Compound & Symmetry & Functional & Volume-normalised absorption cross-section of a small spherical particle in water over 400–700 nm [μm²/μm³] & Volume-normalised absorption cross-section of a small spherical particle in water over 700–1350 nm [μm²/μm³] \\
\hline
HfPdCuAl & F-43m & r2SCAN & 18 & 5.1 \\
Pd$_2$Zn & Pnma & r2SCAN & 18 & 3.9 \\
Zr8Cu & I4/mmm & r2SCAN & 15 & 3.9 \\
LaRu$_4$Sb$_{12}$ & Im-3 & r2SCAN & 7.1 & 1.9 \\
SnTaS$_4$ & C2/m & r²SCAN+rVV10 & 16 & 5.7 \\
La$_3$Ir$_4$Zn$_4$ & Immm & r2SCAN & 13 & 3.6 \\
YRu$_2$Ga$_3$ & Cmcm & r2SCAN & 23 & 5.9 \\
La$_2$Ni$_2$GeSi & P-6m2 & r2SCAN & 24 & 6.1 \\